{"formula": "Sr3Ba3Sb4As2", "sg": "P-62m", "case": "Sb-121 Moessbauer spectrometry", "xc": "r2SCAN+rVV10", "isomer shift against InSb (Sb) [mm/s]": 0.35, "quadrupole coupling (Sb) [mm/s]": -21.37, "field gradient Vzz (Sb) [×10²¹ V/m²]": 48.7, "field gradient's asymmetry (Sb)": 0.00}
{"formula": "LaNi4Sb2", "sg": "P42/mnm", "case": "121Sb Mössbauer spectrum", "xc": "DFT-r2SCAN", "isomer shift against InSb (Sb) [mm/s]": 2.00, "quadrupole coupling (Sb) [mm/s]": 6.04, "field gradient Vzz (Sb) [×10²¹ V/m²]": 13.8, "field gradient's asymmetry (Sb)": 0.98}
{"formula": "Yb3SbBr3", "sg": "Pm-3m", "case": "Sb-121 Moessbauer spectrometry", "xc": "r2SCAN+rVV10", "isomer shift against InSb (Sb) [mm/s]": 1.90, "quadrupole coupling (Sb) [mm/s]": 0.00}